Computed values

| compound | space group | experiment | theory | result |
|---|---|---|---|---|
| triclinic Y₄PdO₇ | P1̄ | - | r²SCAN | formation energy relative to the convex hull 20 meV atom⁻¹; cohesive energy of the solid 6.68 eV per atom; ρ_calc 5.95 g cm⁻³ |
| triclinic C₂₆H₁₈Cl₂N₂Pd | P1̄ | - | r2SCAN+rVV10 | formation energy relative to the convex hull 202 meV atom⁻¹; cohesive energy of the solid 5.33 eV per atom; ρ_calc 1.67 g cm⁻³ |
| Fr8Br4Cl3 | C2/m | - | r2SCAN+rVV10 | formation energy relative to the convex hull 67 meV atom⁻¹; ρ_calc 4.82 g cm⁻³; ΔEf with SOC -1.903 eV per atom |
| CaLaON | R3m | - | r²SCAN | formation energy relative to the convex hull 71 meV atom⁻¹; cohesive energy of the solid 5.72 eV per atom; ρ_calc 5.24 g cm⁻³ |
| rhombohedral BiFeSc₂O₆ | R3 | - | r2SCAN+U | formation energy relative to the convex hull 98 meV atom⁻¹; ρ_calc 6.08 g cm⁻³; ΔEf with SOC -2.595 eV per atom |
| monoclinic SrGeOsO₆ | C2 | - | r²SCAN | formation energy relative to the convex hull 14 meV atom⁻¹; cohesive energy of the solid 5.30 eV per atom; ρ_calc 6.14 g cm⁻³; ΔEf with SOC -1.878 eV per atom |
| CoGa2IO8 | Cmmm | - | r²SCAN | formation energy relative to the convex hull 37 meV atom⁻¹; cohesive energy of the solid 4.06 eV per atom; ρ_calc 6.16 g cm⁻³; ΔEf with SOC -1.186 eV per atom |
| Pb2NbO2(SeO3)2Cl | P21 | Pb2NbO2(SeO3)2Cl (monoclinic): density 5.992 g/cm³ (calculated from X-ray cell) | r²SCAN | formation energy relative to the convex hull 0.0 meV atom⁻¹; cohesive energy of the solid 4.51 eV per atom; ρ_calc 5.86 g cm⁻³; ΔEf with SOC -1.522 eV per atom |
| triclinic AuGaI₃Br | P1 | - | r2SCAN+rVV10 | formation energy relative to the convex hull 36 meV atom⁻¹; cohesive energy of the solid 2.53 eV per atom; ρ_calc 5.41 g cm⁻³; ΔEf with SOC -0.396 eV per atom |
| NaSr2ReN4 | P21/m | - | r²SCAN | formation energy relative to the convex hull 0.0 meV atom⁻¹; cohesive energy of the solid 4.84 eV per atom; ρ_calc 5.64 g cm⁻³; ΔEf with SOC -0.916 eV per atom |
| CrPSe4 | C2/m | - | r2SCAN+rVV10 | formation energy relative to the convex hull 0.0 meV atom⁻¹; cohesive energy of the solid 3.44 eV per atom; ρ_calc 4.70 g cm⁻³ |
| Li2SrNpBr8 | P-1 | - | r2SCAN+rVV10 | formation energy relative to the convex hull 53 meV atom⁻¹; cohesive energy of the solid 3.65 eV per atom; ρ_calc 4.26 g cm⁻³; ΔEf with SOC -1.820 eV per atom |